## orthorhombic copper cadmium tin selenide (Pmm2)
DFT (r2SCAN) results
cell volume (8 atoms): 197.8 Å³

## tetragonal Ni₅SiAs (P4/mmm)
DFT (PBEsol) results
volume of the unit cell: 80.34 Å³
number of formula units Z: 1

## Tl4RhRu3O14 (Pmna)
DFT (r2SCAN) results
unit cell volume (44 atoms): 531.5 Å³

## Ti3CN (R3m)
PET-OMat-S (machine-learned potential) results
unit cell volume (hexagonal axes): 175.8 Å³
number of atoms in the cell: 15

## Ag3Sb (Pmm2)
DFT (PBEsol) results
unit cell volume: 75.51 Å³
number of formula units Z: 1

## La5Sn3 (I4/mcm)
DFT (PBE) results
volume of the unit cell (Z = 4): 1060 Å³

## triclinic ZnInAl₂AsSe₄ (P1)
r2SCAN+rVV10 results
unit cell volume (9 atoms): 223.4 Å³
volume per atom: 24.82 Å³

## Cu2HgGeTe3S (Cm)
r2SCAN+rVV10 results
unit cell volume: 413.8 Å³
number of formula units Z: 2

## tetragonal zinc vanadium oxide ZnV₂O₄ (I4₁/a)
r2SCAN+U results
unit cell volume: 297.6 Å³
number of atoms in the cell: 28
volume per atom: 10.63 Å³

## orthorhombic Y-Ni-Al compound Y₂Ni₉Al (Cmmm)
DFT (r2SCAN) results
unit-cell volume (Z = 2): 324.2 Å³

## orthorhombic Ti₈C₂N₅ (Immm)
DFT (PBEsol) results
volume of the conventional unit cell (Z = 2): 301.2 Å³

## cubic hafnium oxide Hf₄O (Pm3̄m)
r2SCAN+rVV10 results
conventional cell volume: 89.42 Å³
number of formula units Z: 1
volume per atom: 17.88 Å³

## tetragonal AgIn₃As₂Te₂ (P4̄m2)
PET-OMat-S (machine-learned potential) results
unit cell volume (8 atoms): 257.9 Å³

## rhombohedral Lu₃Th₇Pt₇Au₃Pb₇Sn₃ (R3m)
r2SCAN+rVV10 results
unit cell volume (hexagonal axes, Z = 3): 2325 Å³

## orthorhombic cadmium zinc telluride CdZnTe₂ (Pmc2₁)
Stillinger-Weber (force field) results
unit cell volume: 248.5 Å³
number of formula units Z: 2

## trigonal sodium mercury fluoride Na₂HgF₆ (P3̄1m)
DFT (r2SCAN) results
conventional cell volume: 127.3 Å³
number of formula units Z: 1

## monoclinic lithium mercury manganese selenide Li₄Hg₂₉Mn₂Se₃₂ (Cm)
r2SCAN+rVV10 results
unit cell volume: 3706 Å³
number of atoms in the cell: 134

## rhombohedral lithium manganese fluoride LiMnF₃ (R32)
DFT (r2SCAN) results
unit cell volume (hexagonal axes): 334.5 Å³
number of formula units Z: 6
volume per atom: 11.15 Å³

## orthorhombic Rh-Cu-Al compound RhCu₅Al₆ (Cmmm)
r2SCAN+D3(BJ)-ATM+SOC results
cell volume V (Z = 2): 307.5 Å³

## triclinic CoOs(NH₃)₆(SCN)₆ (P1̄)
r2SCAN+rVV10 results
conventional cell volume: 502.0 Å³
number of formula units Z: 1
volume per atom: 11.41 Å³

## ZrV2Se4 (Cm)
DFT (r2SCAN) results
volume of the unit cell (Z = 2): 296.0 Å³
volume per atom: 21.14 Å³

## orthorhombic holmium uranium nitride Ho₂UN₄ (Pbam)
DFT (r2SCAN) results
unit cell volume: 195.0 Å³
number of formula units Z: 2

## cubic zirconium titanium arsenide Zr₃TiAs₄ (Pm3̄m)
DFT (r2SCAN) results
unit cell volume: 158.9 Å³
number of formula units Z: 1

## trigonal Zr₄In₂CN (P3̄m1)
DFT (r2SCAN) results
cell volume: 143.7 Å³
number of atoms in the cell: 8

## orthorhombic Ir-Rh compound Ir₂Rh (Immm)
DFT (r2SCAN) results
unit-cell volume (Z = 2): 84.13 Å³

## TiO2 (Pnma)
DFT (PBE) results
cell volume V: 204.7 Å³
number of atoms in the cell: 12

## monoclinic CdAsI (P2₁/m)
r2SCAN+D3(BJ) results
conventional cell volume: 202.4 Å³
number of atoms in the cell: 6

## monoclinic ruthenium cobalt nickel silicide RuCoNi₂Si₈ (P2/m)
LAK results
volume of the unit cell: 162.1 Å³
number of atoms in the cell: 12

## cubic magnesium hafnium nitride MgHf₃N₄ (Pm3̄m)
DFT (PBEsol) results
volume of the unit cell (Z = 1): 89.12 Å³

## rhombohedral Ba₂SrIn₃Sn₃H₃ (R3)
DFT (PBEsol) results
cell volume (hexagonal axes, Z = 3): 895.9 Å³

## tetragonal Zn₅S₄Te (I4̄m2)
PET-OMAD-S (machine-learned potential) results
unit cell volume: 416.3 Å³
number of atoms in the cell: 20
volume per atom: 20.82 Å³

## UIr2 (Fd-3m)
DFT (PBEsol) results
unit cell volume: 410.4 Å³
number of formula units Z: 8
volume per atom: 17.10 Å³